Compound; Symmetry; Theory; Mean ε2 over 800–2500 nm (interband only, no Drude term)
RhPd2Cu5; I4/mmm; DFT (r2SCAN); 44